Calculated properties

When YAlO3 (R32) is calculated with MACE-MPA-0 (machine-learned potential), the unit cell volume (hexagonal axes, 30 atoms) is 351.6 Å³.
We ran PET-OMAD-S (machine-learned potential) on trigonal ordered In0.5Ga0.5N (P3m1) and found that its unit cell volume is 53.74 Å³ and its number of atoms in the cell is 4.
We ran PET-OMat-S (machine-learned potential) on orthorhombic Zr3SiAs (Cmcm) and found that its unit cell volume (Z = 4) is 421.2 Å³.
When tetragonal Cs4SnPbCl12 (P4/mmm) is calculated with PET-OMAD-S (machine-learned potential), the unit cell volume (Z = 1) is 560.8 Å³.
When orthorhombic Y3Ru2Zn3 (Cmcm) is calculated with r2SCAN, the unit cell volume is 641.3 Å³ and the number of atoms in the cell is 32.
We ran r2SCAN on monoclinic Rb2SiS3 (C2/m) and found that its unit cell volume is 721.0 Å³ and its number of atoms in the cell is 24.
We ran PBE on A15 Ti3Hg and found that its unit cell volume (8 atoms) is 140.4 Å³.
We ran PET-MAD-S 1.6 (machine-learned potential) on orthorhombic indium oxide (In2O3) (Pnma) and found that its unit cell volume (Z = 4) is 237.8 Å³.
When Sr5SnTe6 (C2/m) is calculated with r²SCAN+rVV10, the unit cell volume is 871.9 Å³ and the number of formula units Z is 2.
We ran PET-OMat-S (machine-learned potential) on Heusler LuCu2In and found that its unit cell volume (Z = 4) is 279.2 Å³.
When cubic sodium selenoantimonate (I-43m) is calculated with PBE, the unit cell volume (16 atoms) is 433.3 Å³ and the volume per atom is 27.08 Å³.
We ran SevenNet-0 (machine-learned potential) on Mn3Al5 (Cmmm) (remark: doubtful: it relaxed to a cell whose proportions differ from the given one's by over 8%) and found that its unit cell volume is 216.0 Å³ and its number of formula units Z is 2.